DFT results

Within r²SCAN+rVV10, the Pt3Si(110) (C2/m)/CaIn2P2(0001) (P63/mmc) interface is found to have a shortest distance across of 2.58 Å and an interface dipole of 0.932 eV. Within r²SCAN+rVV10, AuSbTe (C2/c) is found to have an energy above hull of 0.0 meV/atom, a cohesive energy of 3.16 eV/atom, a density of 9.09 g/cm³ and a formation energy with spin-orbit coupling of -0.115 eV/atom. Within r²SCAN+rVV10, BiMgSr2P (Cmc21) is found to have a field gradient Vzz (Mg) of 0.92 ×10²¹ V/m², a field gradient's asymmetry (Mg) of 0.12, a quadrupole coupling size (Mg) of 4.45 MHz, a highest NQR line (Mg) of 1.33 MHz, a field gradient Vzz (Bi) of 18.9 ×10²¹ V/m² and a field gradient's asymmetry (Bi) of 0.85. lithiophosphate-type Li3PO4(010) with an Ag(111) overlayer was studied in r²SCAN+rVV10, where its spacing equals 2.72 Å. HgKCl3 (Pnma) was studied in DFT-HSE06, where its theoretical band gap equals 3.62 eV. Na2NiMnO4 (P2/m) was studied in DFT-HSE06, where its theoretical band gap equals 1.80 eV. InNb3B2 (P63/mmc) was studied in DFT-r2SCAN, where its volume equals 15.2 Å³ per atom. Ga2AuPtLa (P4/nmm) was studied in PET-MAD-S 1.6 (machine-learned potential), where its volume equals 20.2 Å³ per atom.